{"formula": "Ba3Sc4O9", "sg": "R-3", "xc": "DFT (r2SCAN)", "unit cell volume (hexagonal axes, 48 atoms) [Å³]": 691.3}
{"formula": "β-Ag2Se", "xc": "DFT-PBEsol", "unit cell volume [Å³]": 228.6, "number of formula units Z": 4, "volume per atom [Å³]": 19.05}
{"formula": "Zr3CuAl5", "sg": "P-3m1", "xc": "DFT (r2SCAN)", "unit cell volume (18 atoms) [Å³]": 308.2}
{"formula": "Nb2WMo", "sg": "P2/m", "xc": "DFT (r2SCAN)", "unit cell volume [Å³]": 66.90, "number of formula units Z": 1, "volume per atom [Å³]": 16.72}
{"formula": "NaCaCo2O4", "sg": "P2/m", "xc": "DFT (r2SCAN)", "unit cell volume (Z = 1) [Å³]": 82.88, "volume per atom [Å³]": 10.36}
{"formula": "K2AuZn", "sg": "R3m", "xc": "r2SCAN+rVV10", "unit cell volume (hexagonal axes) [Å³]": 454.6, "number of formula units Z": 3}
{"formula": "Ba2Bi2O5", "sg": "P21/m", "xc": "hybrid DFT (HSE06)", "unit cell volume [Å³]": 392.4, "number of formula units Z": 2, "volume per atom [Å³]": 21.80}
{"formula": "Y4CS3", "sg": "I4/mmm", "xc": "PET-OMAD-S (machine-learned potential)", "unit cell volume (16 atoms) [Å³]": 310.8}
{"formula": "CaC2", "sg": "P42/mnm", "xc": "DFT (r2SCAN)", "unit cell volume (Z = 2) [Å³]": 103.2}
{"formula": "C15H19NO5", "sg": "P-1", "xc": "r2SCAN+rVV10", "unit cell volume [Å³]": 680.8, "number of formula units Z": 2, "volume per atom [Å³]": 8.510}
{"formula": "α-quartz GeO2", "xc": "rigid-ion Morse (force field)", "unit cell volume (Z = 3) [Å³]": 149.6, "volume per atom [Å³]": 16.62}
{"formula": "Zn2NBr", "sg": "Pna21", "xc": "DFT (r2SCAN)", "unit cell volume [Å³]": 288.6, "number of atoms in the cell": 16}